Simulation summary

- MnUO4 in Imma: r2SCAN+U+rVV10 unit-cell volume (24 atoms) 306.7 Å³